DFT-r2SCAN run on monoclinic Pd5Se2 [C2/c], (111) slab finished: E_surf = 0.7 J/m^2
r2SCAN+U run on MgV4O10 [Amm2] finished: compression modulus = 80 GPa
DFT-r2SCAN run on hexagonal ScTaW2C4 [P63mc] finished: formation enthalpy = -0.5 eV per atom
r2SCAN+rVV10 run on triclinic C34H20CaO8 [P-1] finished: stiffness coefficient c24 = 1.4 GPa, stiffness coefficient c25 = 15.4 GPa, stiffness coefficient c26 = -0.2 GPa, stiffness coefficient c34 = -4.2 GPa, stiffness coefficient c35 = 43.7 GPa, stiffness coefficient c36 = 1.4 GPa